First-principles data

| compound | space group | functional | theoretical density [g/cm3] |
|---|---|---|---|
| V7O12 | P-1, triclinic | r²SCAN+U | 4.77 |